First-principles data

Task: estimate the r2SCAN meta-GGA result for SrCa6Mg2 (C2/m).
Answer: B/G ratio 2.05, P-wave velocity VP 4.28 km s⁻¹, vt 2.33 km s⁻¹, mean acoustic wave velocity 2.59 km s⁻¹, Debye temperature (ΘD) 227 K and minimum lattice contribution to the thermal conductivity 0.43 W/m-K

Task: estimate the r2SCAN+rVV10 result for LaTiSb2 (P4/nmm) (remark: metallic, and in good metals electrons carry most of the heat).
Answer: B/G ratio 1.67, P-wave velocity VP 4.43 km s⁻¹, vt 2.55 km s⁻¹, mean acoustic wave velocity 2.83 km s⁻¹, Debye temperature (ΘD) 283 K and minimum lattice contribution to the thermal conductivity 0.60 W/m-K